Computed values

## Sc2ZrIr (Cmcm)
r²SCAN results
worst-axis resistivity scaling figure of merit ρ0 × λ: 41.5 ×10⁻¹⁶ Ω m²

## Sr4Nb2O9 (P63/m), electrons
HSE06 + spin-orbit coupling results
(PF/τ)_max (300 K, abs(S) ≥ 100 μV/K): 4.6 ×10¹⁰ W/(m K² s)

## 4H-SiC (P63mc), B on Si's site next to F on C's site
HSE06 results
remark: shallow levels aren't counted
maximum stable charge: 2 e
min. stable charge state: 0 e

## Np2H2I3Cl (P3m1)
r2SCAN+rVV10 results
magnitude of ms(Np) with SOC: 3.26 μB
total spin magnetic moment with spin-orbit coupling: 7.76 μB per formula unit

## Y2Ni3Ge (P63/mmc)
r²SCAN results
Ge 4p PDOS per atom integrated over occupied states: 3.2
normalized first moment of the occupied Ge 4p projected density of states about EF: -3.44 eV

## NaLa2USe6 (R3)
r2SCAN+rVV10 results
minimum uranium–selenium bond distance d_min: 2.75 angstrom
minimum sodium–selenium bond distance d_min: 2.88 angstrom
minimum lanthanum–selenium bond distance d_min: 2.96 angstrom

## MgMnTi2O6 (R3)
r2SCAN+U results
splitting between the top valence band and the next same-spin band: 0.04 eV

## C6H6CuN2O4 (C2/c)
HSE06 results
theoretical E_gap: 3.72 eV

## Sr5OS4 (I4)
r2SCAN+rVV10 results
zz component of the O electric-field-gradient tensor in its principal axis system: -0.30 ×10²¹ V/m²
asymmetry parameter η of the O EFG tensor: 0.00
unsigned quadrupole coupling constant (QCC) of O: 0.186 MHz
highest nuclear quadrupole resonance frequency of oxygen: 0.056 MHz
zz component of the S electric-field-gradient tensor in its principal axis system: -1.06 ×10²¹ V/m²
asymmetry parameter η of the S EFG tensor: 0.28

## PbSn3Te4 (Cmmm)
r2SCAN + spin-orbit coupling results
remark: The undoped crystal's own electrons and holes change the coefficient by 10 μV/K or more up to 10¹⁸ per cm³ at 300 K, up to 10¹⁹ at 600 K and up to 10²⁰ at 900 K, and the second set's often at heavier doping and lower temperature too. Those values hang on the gap, and on giving electrons and holes the same relaxation time. r2SCAN usually makes a gap too narrow. HSE06 gives these bands a gap of 0.05 eV
thermoelectric power of the undoped crystal parallel to the c axis at 300 K: 37 μV/K
thermoelectric power of the undoped crystal parallel to the c axis at 600 K: 51 μV/K
thermoelectric power of the undoped crystal parallel to the c axis at 900 K: 68 μV/K

## CsGa(SO4)2 (P-3)
HSE06 results
theoretical E_gap: 7.04 eV

## (110)-oriented CsBr2 surface (I4/mmm), 13.8 Å thick
PBEsol results
E_surf: 0.08 J m-2

## Pt2Te (P63/mmc), (0001) surface, 8.7 Å film
PBEsol results
E_surf: 2.11 J m-2

## LiCmTiO4 (P4/nmm)
r²SCAN results
theoretical smallest direct gap: 1.89 eV

## Li2HfO3 (C2/c), electrons
HSE06 + spin-orbit coupling results
maximum power factor divided by relaxation time at 300 K: 9.7 ×10¹⁰ W/(m K² s)
maximum power factor divided by relaxation time at 600 K: 28 ×10¹⁰ W/(m K² s)
maximum power factor divided by relaxation time at 900 K: 47 ×10¹⁰ W/(m K² s)

## NiSn2 (Fm-3m)
r²SCAN results
Im ε_inter at ħω = 0.5 eV: 14
Im ε_inter at ħω = 0.75 eV: 12
Im ε_inter at ħω = 1 eV: 14
Im ε_inter at ħω = 1.25 eV: 17
Im ε_inter at ħω = 1.5 eV: 24
Im ε_inter at ħω = 2 eV: 41

## tetragonal NbAs (001) on a rhombohedral Ni3C (10-14) substrate
r2SCAN+rVV10 results
minimum interfacial distance: 2.19 angstrom

## ScAl2 (P63/mmc)
r2SCAN with the coupling to phonons results
electronic specific heat coefficient γ calculated with r2SCAN: 4.79 mJ/(mol K²)

## MoTcB (Cmcm)
r2SCAN, from the Fermi surface results
average Drude plasma frequency: 6.29 eV

## CaMgIn5 (P4/mmm)
r²SCAN results
hyperbolic spectral bandwidth Δ(ħω): 0.00 eV
mean interband ε″ (800–2500 nm): 63

## K3Ta3Si2O13 (P-62m)
r²SCAN results
root mean square atomic displacement (O, ∥ c, 298 K): 0.091 angstrom
root mean square atomic displacement (O, ⊥ c, 298 K): 0.095 angstrom

## MgS (F-43m), O-on-S substitution (O_S)
r2SCAN with HSE06 band edges results
number of singly occupied orbitals in the +1 charge state: 1
number of singly occupied orbitals in the 0 charge state: 0.00

## NiPd3Cu12 (P4/mmm)
r²SCAN results
formation energy from the elements: -0.06 eV/atom

## MgNiSi (I4/mmm)
r²SCAN results
L*: 73
colour parameter a*: 0.00
CIELAB b*: 3
CIELAB chroma C*: 3